* TiV2NbO8 in Cmm2: PET-OMat-S (machine-learned potential) unit cell volume 265.6 Å³, number of atoms in the cell 24
* NaBeN in No. 194: DFT (r2SCAN) cell volume V 59.36 Å³, number of atoms in the cell 6
* LaYTl2Te4 in No. 10: BEEF-vdW cell volume 304.1 Å³, number of formula units Z 1
* YNi3Ge2 in No. 191: DFT (r2SCAN) volume of the unit cell (Z = 1) 88.26 Å³, volume per atom 14.71 Å³
* BeZnS2 in P-4m2: DFT-PBEsol unit-cell volume (Z = 1) 66.33 Å³
* rutile manganous fluoride: SevenNet-l3i5 (machine-learned potential) cell volume (Z = 2) 82.74 Å³, volume per atom 13.79 Å³
* Na2CdSnS4 in No. 10: r2SCAN+rVV10 volume of the unit cell 166.1 Å³, number of formula units Z 1
* titanium diboride (TiB2) in No. 166: DFT (r2SCAN) unit cell volume (hexagonal axes, 18 atoms) 167.9 Å³
* MgHg2S3 in No. 164: PET-OMAD-S (machine-learned potential) unit cell volume 116.4 Å³, number of formula units Z 1
* ZnIn2GeO6 in No. 146: DFT (r2SCAN) conventional cell volume (hexagonal axes) 336.0 Å³, number of formula units Z 3
* Cd4TeSe2S in No. 121: HSE06+D3 unit-cell volume 450.7 Å³, number of formula units Z 2
* SO6I2 in C2/c: MACE-MPA-0+D3(BJ) (machine-learned potential) volume of the unit cell (36 atoms) 600.5 Å³
* AuGaTe2 in No. 140: PET-MAD-S 1.6 (machine-learned potential) unit-cell volume 429.1 Å³, number of formula units Z 4, volume per atom 26.82 Å³
* AlCo in No. 62: MACE-MPA-0 (machine-learned potential) unit cell volume 96.18 Å³, number of formula units Z 4, volume per atom 12.02 Å³
* In2BiSbO8 in No. 71: HISS+SOC unit cell volume (24 atoms) 297.8 Å³
* Ba2Ca2AsBiS in No. 107: SOGGA unit-cell volume (Z = 2) 460.5 Å³